DFT results

Compound  Symmetry  Theory  Result
vanadium tetraphosphide  C2/c, no. 15  r2SCAN  unit cell volume 331.2 Å³; number of atoms in the cell 20; volume per atom 16.56 Å³
wurtzite mercuric selenide  P63mc, no. 186  PET-MAD-S 1.6 (machine-learned potential)  unit cell volume (Z = 2) 119.2 Å³
ScSe5  Cmcm  r2SCAN+D4  unit cell volume 622.8 Å³; number of formula units Z 4; volume per atom 25.95 Å³
CaGdLi2Pb2  C2/m  PET-OMat-S (machine-learned potential)  unit cell volume (Z = 2) 309.5 Å³
Sc2GaAlN4  R3m, no. 160  PBE  unit cell volume (hexagonal axes) 248.1 Å³; number of atoms in the cell 24
CuAlF4  P-43m, no. 215  r2SCAN  unit cell volume (Z = 1) 81.27 Å³; volume per atom 13.54 Å³
ZnSb2  Pna21  PET-MAD-S 1.6 (machine-learned potential)  unit cell volume (Z = 4) 373.9 Å³; volume per atom 31.16 Å³
LuCuP2  P4/nmm, no. 129  SevenNet-0 (machine-learned potential)  unit cell volume (Z = 2) 129.0 Å³
KAl3SnP4  P63mc, no. 186  r2SCAN+rVV10  unit cell volume 414.2 Å³; number of atoms in the cell 18; volume per atom 23.01 Å³
Fr5CuO2S  P4/mmm, no. 123  r2SCAN  unit cell volume 342.0 Å³; number of formula units Z 1; volume per atom 38.00 Å³
Sn3CdO4  C2/m, no. 12  LDA  unit cell volume 498.9 Å³; number of formula units Z 4
ZnCdC2O6  R-3, no. 148  r2SCAN+D3(BJ)-ATM  unit cell volume (hexagonal axes) 309.0 Å³; number of formula units Z 3